compound	symmetry	system	method	result	experiment
RbLiWO4	I-4	-	DFT-PBEsol	E_f -2.26 eV/atom	-
TiO2(110) (P42/mnm) on tetragonal TlInTe2(211)	-	-	r2SCAN+rVV10 with HSE06 band edges	valence band discontinuity ΔEv (positive if higher in TiO2) -2.97 eV; conduction band discontinuity ΔEc (positive if higher in TiO2) -0.51 eV	-
Ca2PN3	Cmce	-	DFT-r2SCAN	B0 130 GPa	-
(010) CdGePAs surface	Cc	slab thickness = 4.1 Å	DFT-HSE06	mean nearest-neighbour distance 2.358 Å; slab thickness between the outermost nuclei 3.278 Å; minimum interatomic distance 2.235 Å	-
wolframite-type MoNiO4	-	uniaxial strain ε = -0.8% along [010]	DFT-HSE06	volume 10.6 Å³/atom	-
CaMgSe2 (calcium magnesium selenide)	P4/mmm	(100) in-plane biaxial strain of -1.5%	DFT-r2SCAN	volume 23.1 Å³/atom	-
CuAgBa2S2F2	P-4m2	-	DFT-r2SCAN	average electronic dielectric constant 4.83	-
SrZn2Si2	P4/nmm	-	DFT-r2SCAN	(ρλ)_max (worst transport axis) 119 ×10⁻¹⁶ Ω m²	-
intermetallic Y3Al3Sn2	Cmcm	-	DFT-r2SCAN	bare Drude plasma energy 2.87 eV; smallest principal Drude plasma energy ħω_p 2.26 eV; lowest plasmon energy 13.98 eV; absorptance averaged over the solar spectrum in the opaque limit 44 %; T_vis of a 10 nm film 24 %; width of the hyperbolic frequency range 0.00 eV	-
Ru2O3	Cmcm	on the lattice of Fe2O3	DFT (LDA)	density of states N(E) averaged over approximately EF ± 0.2 eV 0.860 states/eV per atom	-
NbV2O3 (niobium vanadium oxide)	P4/mmm	double counting: following, bands: pbesol, kelvin: 600	PBEsol+DMFT at 600 K	percentage of magnetic-ion-derived states at the poorer edge of the DMFT gap Eg, reported as 0 if Eg is zero or set by a wide band 0.00 %	-
CsNbB2O6	Pmn21	B vacancy	r2SCAN with HSE06 band edges	number of singly occupied orbitals in the +3 charge state 2; number of singly occupied orbitals in the +2 charge state 1; number of singly occupied orbitals in the +1 charge state 0.00; number of singly occupied orbitals in the -1 charge state 0.00; number of singly occupied orbitals in the -3 charge state 0.00	-
MnTiO3	Pnma	-	r2SCAN+SOC	magnetic anisotropy energy density 0.25 MJ/m³; magnetocrystalline anisotropy energy 0.079 meV per magnetic atom	-
HfHgGeO5	C2/c	-	DFT-r2SCAN	computed Eg (direct) 2.50 eV; computed Eg (with SOC) 2.40 eV	-
Y4S3O4	Amm2	-	DFT-PBEsol	lowest optical-branch frequency at the BZ center (negative for an imaginary mode) 89.29 cm-1; average electronic part of the relative permittivity 6.409; directionally averaged long-wavelength refractive index 2.532	-
PrRu2P2 (praseodymium ruthenium phosphide)	I4/mmm	-	DFT-r2SCAN	R at λ = 450 nm 43 %; R at λ = 550 nm 43 %; R at λ = 633 nm 42 %; R at λ = 650 nm 42 %	-
Au2RhIn	P4/mmm	-	DFT-r2SCAN	bare Drude plasma energy 4.88 eV; smallest principal Drude plasma energy ħω_p 2.72 eV; localized surface plasmon resonance quality factor −ε1/ε2 at 633 nm 0.01; absorptance averaged over the solar spectrum in the opaque limit 44 %; T_vis of a 10 nm film 31 %; width of the hyperbolic frequency range 0.08 eV	-
intermetallic Ni3Cu2	R-3m	-	DFT-r2SCAN	width of the hyperbolic frequency range 0.00 eV; ⟨ε2^inter⟩ (800–2500 nm) 34	-
chalcopyrite MgSiAs2	I-42d	-	Boltzmann equation in r2SCAN+rVV10	ratio of coherence conductivity κc to total lattice thermal conductivity κL at 300 K (BTE with the r2SCAN functional) 0.67 %; ratio of maximum to minimum directional lattice thermal conductivity at 300 K from the Boltzmann transport equation with the r2SCAN functional 1.01; minimum over directions of the lattice thermal conductivity κl at 300 K from r2SCAN Boltzmann transport 19.67 W/mK; average frequency-normalised phonon linewidth at 300 K (Boltzmann transport, r2SCAN) 0.54 %; r²SCAN+rVV10 κl,avg at T = 300 K 19.7 W/mK	-
intermetallic Mg5Zn	Cm	-	DFT-r2SCAN	elastic constant C44 25.2 GPa; elastic constant C55 19.4 GPa; elastic constant C66 28.3 GPa; elastic constant C15 -5.9 GPa; elastic constant C25 5.3 GPa; elastic constant C35 3.0 GPa	-
antiperovskite NiMn3N	-	-	DFT-PBEsol	spin-resolved plasma frequency ωp (each spin) 1.5 eV; density of states at the Fermi level per spin 0.68 per eV per atom; electron–phonon coupling constant λ for each spin channel 0.76; transport electron-phonon coupling constant for each spin channel 0.91	-
KLa2CuS4	Cmcm	-	r2SCAN+rVV10	average volume of potassium atoms by Bader partitioning 21.5 Å^3; average volume of lanthanum atoms by Bader partitioning 20.9 Å^3; average volume of copper atoms by Bader partitioning 14.4 Å^3; average volume of sulfur atoms by Bader partitioning 31.6 Å^3	-
intermetallic Ni6Rh5Cu	Cmmm	-	r2SCAN+SOC	orbital contribution to the Cu magnetic moment with spins oriented along the a axis 0.005 Bohr magnetons	-
HfNi9Si2 (hafnium nickel silicide)	P4/mmm	neutral vacant Hf site, 48 atoms per supercell, pure elements as reference	DFT-PBEsol	defect formation energy 4.17 eV	-
BaC2O2N2	R-3c	negative charge carriers (e⁻)	r2SCAN+SOC	Seebeck coefficient at 300 K and a carrier concentration of 1e+18 cm⁻³ -652 μV/K; Seebeck coefficient at 300 K and a carrier concentration of 1e+19 cm⁻³ -454 μV/K; Seebeck coefficient at 300 K and a carrier concentration of 1e+20 cm⁻³ -258 μV/K	-
Ga2Na2GeSe6	Fdd2	-	r2SCAN+rVV10	energy offset between the first and second valence bands 0.00 eV	-
intermetallic Zr9Pd11	I4/m	-	DFT-r2SCAN	⟨ε2^inter⟩ (800–2500 nm) 44	-
Cu3ZnO6H6Cl2	R-3m	calculated at 300 K	DFT-r2SCAN	lattice contribution to the thermal conductivity parallel to a 4.9 W/mK; lattice thermal conductivity along the b axis 4.9 W/mK; lattice thermal conductivity κl in the c direction 7.0 W/mK	-
alpha-LiZr2P3O12	-	-	DFT-r2SCAN	energy above the hull (EAH) 18 meV atom⁻¹; E_coh per atom 6.11 eV/atom; ρ 3.18 g/cm3	LiZr2P3O12 (phase not stated): density = 3.14 g/cm³ (single crystal, directly measured density)
LuY3O6 (lutetium yttrium oxide)	C2	Zr atom occupying an Y lattice site, 4c site (0.22, 0.53, 0.47)	r2SCAN with HSE06 band edges	number of singly occupied orbitals in the +1 charge state 0.00; number of singly occupied orbitals in the 0 charge state 1; number of singly occupied orbitals in the -1 charge state 0.00	-
1T-PdSe2	P-3m1	at 15 GPa	DFT-HSE06	lowest optical-branch frequency at the BZ center (negative for an imaginary mode) 113.5 cm-1	-
Ge4Se3S	Pmn21	holes	HSE06+SOC	Seebeck coefficient at 900 K and a carrier concentration of 1e+18 cm⁻³ 662 μV/K; Seebeck coefficient at 900 K and a carrier concentration of 1e+19 cm⁻³ 492 μV/K; Seebeck coefficient at 900 K and a carrier concentration of 1e+20 cm⁻³ 298 μV/K; Seebeck coefficient at 900 K and a carrier concentration of 1e+21 cm⁻³ 132 μV/K	-